DFT results

Task: estimate the DFT (r2SCAN) result for Ag₂AlBSe₄ (space group I4̄).
Answer: electron mass (in the ab plane) 0.17 m_e and electron mass (along c) 0.16 m_e

Task: estimate the r2SCAN+rVV10 result for LaGaO₃(100) [Pnma] on top of SrTa₂O₆(100) [Pnma].
Answer: work of separation 2.73 J/m², shortest distance across 2.02 Å and interface dipole 0.18 eV

Q: What does LDA+SOC give for CuRh (space group Pm3̄m)?
A: The density of states within about 0.2 eV of the Fermi level is 2.005 states/eV per atom, the mean Fermi velocity is 2.589 10⁵ m/s and the largest spin moment on one atom is 0.000 μB.

Task: estimate the optB86b-vdW result for Pd3WSe5 (space group R3) (remark: doubtful: it includes the strain energy of another functional's geometry).
Answer: formation energy -0.04 eV per atom